Computed values

| Compound | Space group | Functional | Result |
|---|---|---|---|
| delafossite CoO2Pd | R-3m, no. 166 | PBEsol | entropy at 298.15 K 65.32 J/(mol K) |
| Al2InP3 | Pmn21, no. 31 | r2SCAN | frequency of the lowest Γ-point optical mode (negative values denote imaginary frequencies) 64.23 1/cm; isotropically averaged linear thermal expansion coefficient (TEC) at 300 K 3.562 10⁻⁶/K; Grüneisen parameter at 300 K 0.554; isobaric heat capacity at 300 K 127.38 J/(mol K); entropy at 298.15 K 145.74 J/(mol K) |
| AuCu3Ga4Y2 | P-4m2, no. 115 | r2SCAN | E above hull 30 meV atom⁻¹; atomisation energy per atom 4.01 eV per atom; density of states at the Fermi level 0.43 per eV per atom; bare electronic specific heat coefficient γ 10.1 mJ/(mol K²); density 8.05 g/cm³; DFT+SOC formation energy -0.543 eV per atom |
| oP10-B4Fe | - | r2SCAN | specific heat (300 K) 0.761 J/(g K); electronic heat capacity 1.0 J/(mol K) |
| Nb3AsTe3 | P63/m | r2SCAN | heat capacity at constant pressure (T = 300 K) 170.1 J/(mol K); specific heat (300 K) 0.231 J/(g K); electronic heat capacity 2.1 J/(mol K) |
| Ti2VAu | Ama2 | PBEsol+DMFT | electronic specific heat coefficient Cel/T 12.520 mJ/(mol K²) |
| La2Co3IrP4 | P-4m2 | r2SCAN | E above hull 54 meV atom⁻¹; atomisation energy per atom 5.26 eV per atom; density of states at the Fermi level 0.47 per eV per atom; bare electronic specific heat coefficient γ 11.0 mJ/(mol K²); density 8.25 g/cm³; DFT+SOC formation energy -0.989 eV per atom |
| La2MgY | I4/mmm, no. 139 | r2SCAN | E above hull 16 meV atom⁻¹; atomisation energy per atom 3.48 eV per atom; density of states at the Fermi level 0.92 per eV per atom; bare electronic specific heat coefficient γ 8.64 mJ/(mol K²); density 4.81 g/cm³ |
| Sc3MoSn2N2 | P3m1 | PBEsol+DMFT | electronic specific heat coefficient Cel/T 6.768 mJ/(mol K²) |
| VPtGa | P21/m | r2SCAN | E above hull 59 meV atom⁻¹; atomisation energy per atom 4.97 eV per atom; density of states at the Fermi level 0.44 per eV per atom; bare electronic specific heat coefficient γ 3.12 mJ/(mol K²); density 11.97 g/cm³; DFT+SOC formation energy -0.555 eV per atom |
| Ca2InPt4Zn3 | P-4m2, no. 115 | r2SCAN | E above hull 52 meV atom⁻¹; atomisation energy per atom 4.13 eV per atom; density of states at the Fermi level 0.33 per eV per atom; bare electronic specific heat coefficient γ 7.7 mJ/(mol K²); density 10.13 g/cm³; DFT+SOC formation energy -0.731 eV per atom |
| AlMg2Pt3 | P-3m1, no. 164 | r2SCAN | E above hull 43 meV atom⁻¹; atomisation energy per atom 4.96 eV per atom; density of states at the Fermi level 0.37 per eV per atom; bare electronic specific heat coefficient γ 5.16 mJ/(mol K²); density 12.17 g/cm³; DFT+SOC formation energy -0.913 eV per atom |